{"compound": "Co₃FeSi₄Y₂", "space_group": "P4̄m2, no. 115", "system": "Rh_{Co} (site 2 of 3), 1 in 12", "method": "r2SCAN-L", "average DOS within approximately ±0.4 eV of the Fermi level [states/eV per atom]": 0.555}
{"compound": "In₂La", "space_group": "Fd3̄m, no. 227", "method": "r2SCAN meta-GGA", "zz component of the La electric-field-gradient tensor in its principal axis system [×10²¹ V/m²]": 0.00, "zz component of the In electric-field-gradient tensor in its principal axis system [×10²¹ V/m²]": 9.62, "indium electric field gradient (EFG) asymmetry parameter": 0.00, "unsigned quadrupole coupling constant (QCC) of In [MHz]": 180, "highest In NQR frequency [MHz]": 29.9}
{"compound": "CuNiO₇V₂", "space_group": "P2₁/c, no. 14", "method": "HSE06 hybrid DFT", "calculated energy band gap [eV]": 3.21}
{"compound": "perovskite DyMnO₃", "method": "r2SCAN+U", "root-mean-square displacement of Dy along one axis at 298 K [Å]": 0.066, "root-mean-square displacement of Mn along one axis at 298 K [Å]": 0.062, "root-mean-square displacement of O along one axis at 298 K [Å]": 0.075}
{"compound": "CuGaSe₄Si", "space_group": "I4̄, no. 82", "system": "conduction electrons", "method": "HSE06 + SOC", "maximum power factor per unit relaxation time (PF/τ) at 300 K [×10¹⁰ W/(m K² s)]": 6.7, "maximum power factor per unit relaxation time (PF/τ) at 600 K [×10¹⁰ W/(m K² s)]": 24, "maximum power factor per unit relaxation time (PF/τ) at 900 K [×10¹⁰ W/(m K² s)]": 44}
{"compound": "cubic perovskite KMnF3", "space_group": "Pm-3m", "method": "r2SCANh", "remark": "in its own antiferromagnetic order", "net magnetization [μ_B/atom]": 0.00}
{"compound": "Ga₃Rh₇", "space_group": "C2/m, no. 12", "method": "r2SCAN meta-GGA", "ρ × λ (worst axis) [×10⁻¹⁶ Ω m²]": 29.4}
{"compound": "Ca2Si", "space_group": "Fm-3m", "method": "r2SCAN meta-GGA", "average second-order on-site IFC of Ca atoms [N/m]": 63, "average second-order on-site IFC of Si atoms [N/m]": 80}
{"compound": "AuBr₂ClK₄", "space_group": "P2/m, no. 10", "method": "r2SCAN+rVV10", "electron band mass [m_0]": 0.69}
{"compound": "FrNa₂PS₄", "space_group": "I4̄2m, no. 121", "method": "r2SCAN+rVV10 shifted to the HSE06 gap", "photon energy hν at the 1 per micron onset of direct absorption [eV]": 4.41, "calculated absorption onset relative to the band gap [eV]": 0.66, "photon energy hν at the 10 per micron onset of direct absorption [eV]": 5.29, "direct contribution to the absorption coefficient at 589 nm [per μm]": 0.00, "photovoltaic efficiency limit of a 0.5 μm film from direct optical transitions [%]": 0.0}
{"compound": "Sr2CaAl2Sb4", "space_group": "C2/m", "method": "r2SCAN+rVV10", "elastic constant C11 [GPa]": 67.0, "elastic constant C12 [GPa]": 19.9, "elastic constant C13 [GPa]": 18.1, "elastic constant C22 [GPa]": 82.3, "elastic constant C23 [GPa]": 30.3, "elastic constant C33 [GPa]": 71.1}
{"compound": "wurtz-stannite Cu₂MgSe₄Si", "system": "N_{Se}, site 2a at 0 0.7 0.34", "method": "r2SCAN with HSE06 band edges", "remark": "further charges may be stable", "zero-phonon line for electron capture in charge state 0 [eV]": 1.64, "reorganization energy for electron capture by the q = 0 defect [eV]": 0.14, "mean phonon energy ħω for electron capture at q = 0 [meV]": 51, "classical electron capture barrier for charge state 0 [eV]": 3.97, "emission peak energy for radiative electron capture in charge state 0 [eV]": 1.50, "FWHM at 300 K of the luminescence from electron capture by a centre of charge 0 [eV]": 0.23}
{"compound": "AlLaSe₃", "space_group": "C2/m, no. 12", "method": "r2SCAN + SOC", "spin splitting of the valence band [meV]": 0.00, "coefficient α of the SOC-induced valence-band spin splitting [eV Å]": 0.00, "conduction band spin-splitting energy [meV]": 0.00, "conduction-band spin-splitting coefficient α [eV Å]": 0.00}
{"compound": "sulfur replacing silicon at the interface between MoSi₂(110) and Si(001)", "system": "1.12×10¹⁴ per cm²", "method": "HSE06 hybrid DFT", "remark": "a lone dopant may differ; an idealized interface; the same calculation in r2SCAN failed its lab check", "total energy with the impurity replacing Si in the interior of Si minus that with it at the main interface site [eV]": 2.10, "energy difference ΔE (substitutional site in the 3rd Si atomic plane minus main interfacial site) [eV]": 0.00, "E_rel (Si site, MoSi₂ interior, main interface site = 0) [eV]": 2.71}
{"compound": "GaLa₂Zn₂", "space_group": "C2/m, no. 12", "method": "r2SCAN meta-GGA", "elastic constant C11 [GPa]": 88.1, "elastic constant C12 [GPa]": 43.2, "elastic constant C13 [GPa]": 25.7, "elastic constant C22 [GPa]": 94.6, "elastic constant C23 [GPa]": 30.7, "elastic constant C33 [GPa]": 91.9}
{"compound": "PbPo₃Sn₂", "space_group": "Immm, no. 71", "method": "r2SCAN+rVV10", "Re ε_r at 633 nm wavelength": -34, "imaginary part of the dielectric function at 633 nm": 41}